DFT-r2SCAN run on cerium silicide Ce5Si4 (P41212, tetragonal) finished: net magnetic moment = 7.48 μB/formula unit
DFT-r2SCAN run on yttrium indium nitride YIn3N4 (R3m, rhombohedral) finished: magnetic moment = 0.00 μB/formula unit
DFT-r2SCAN run on radium tantalum oxide RaTa2O6 (Cmcm, orthorhombic) finished: total spin moment = 0.00 μB per formula unit
DFT-r2SCAN run on cesium rhodium oxide Cs4RhO5 (I4, tetragonal) finished: magnetic moment = 0.00 μB/formula unit
HSE06+D3 run on Bi3InSe6 (R3m) finished: net magnetic moment = 0.00 μB per formula unit
DFT-r2SCAN run on nickel diphosphide (Pbca, orthorhombic) finished: magnetic moment = 0.00 μB per formula unit
vdW-DF2 run on europium cadmium phosphide EuCd2P2 (P-3m1, trigonal) finished: total spin moment = 6.95 μB/formula unit
DFT-r2SCAN run on Ca2Nb3Ge4 (Pnma) finished: net magnetic moment = 0.00 μB per formula unit
r2SCAN+rVV10 run on gallium chromium telluride GaCr8Te16 (P-3m1, trigonal) finished: total magnetization per formula unit = 0.00 Bohr magnetons
DFT-r2SCAN run on Mn3Pt4Ni intermetallic (Cmmm, orthorhombic) finished: total magnetic moment per formula unit = 0.00 μB
r2SCAN+SOC run on Rb2CrH5 (P4/mmm) (remark: not the ground state) finished: magnetic moment = 3.00 μB per formula unit
DFT-HSE06 run on PbWO4 (Cc) finished: magnetic moment per formula unit = 0.00 μB
DFT-r2SCAN run on Nb3Ru intermetallic (P4/mmm, tetragonal) finished: net magnetic moment = 0.00 μB per formula unit
DFT-r2SCAN run on scandium chromium nitride ScCr2N2 (R-3m, rhombohedral) finished: magnetic moment per formula unit = 0.00 μB
DFT-r2SCAN run on Mn5Co3 (P4/mmm) finished: magnetic moment = 13.41 μB per formula unit
r2SCAN+rVV10 run on Ta(TeO3)2Cl (P-1) finished: total magnetic moment = 0.00 μB/formula unit
r2SCAN+U run on SrCaCuO3 (Imm2) finished: total magnetization per formula unit = 0.00 Bohr magnetons
DFT-PBEsol run on Ru4SiPd (P-6m2, hexagonal) (remark: another spin order may be lower) finished: total spin moment = 0.86 μB/formula unit
DFT-r2SCAN run on NbCu2 intermetallic (Immm, orthorhombic) finished: total spin moment = 0.00 μB per formula unit
DFT-r2SCAN run on ScTi4N5 (Immm) finished: magnetic moment = 0.00 μB per formula unit
PBEsol+SOC run on uranium iron arsenide UFeAs2 (P4/nmm, tetragonal) (remark: doubtful) finished: net moment = 0.03 μB/formula unit
r2SCAN+rVV10 run on CuAg3I3Br (R3m, rhombohedral) finished: magnetic moment = 0.00 μB/formula unit
r2SCAN+rVV10 run on caesium auride (P-62m, hexagonal) finished: total spin moment = 0.00 μB/formula unit
DFT-r2SCAN run on barium yttrium molybdenum oxide Ba2YMoO6 (Fm-3m, cubic) finished: net magnetic moment = 1.0 μB per formula unit